1. (0 0 1)-oriented wittichenite BiCu3S3 surface, Cu-terminated, with S beneath, from the bulk band edges: HSE06 hybrid DFT valence band maximum below the vacuum level 5.80 eV; vs lab value: BiCu3S3 (P212121): surface ionisation energy 4.98 eV (XPS)